First-principles data

RbAu2PSe4 [I222, orthorhombic]; DFT-r2SCAN; volume of the unit cell 475.0 Å³; number of atoms in the cell 16